Calculated properties

formula	symmetry	theory	remark	electronic contribution to the Pockels coefficient r11 [pm/V]	electronic contribution to the Pockels coefficient r41 [pm/V]
B4BiGa3O12	R32, rhombohedral	DFT-r2SCAN	signs depend on the cell's orientation	-1.00	0.00